Simulation summary

Ge5C3 [R3m] was studied in r²SCAN, where its volume of the conventional unit cell (hexagonal axes) equals 366.7 Å³ and its number of formula units Z equals 3.